Computed values

formula, space group, method, calculated density [g cm⁻³], atomisation energy per atom [eV/atom]
In2(BF4)F, C2/m, DFT-r2SCAN, 4.23, 4.42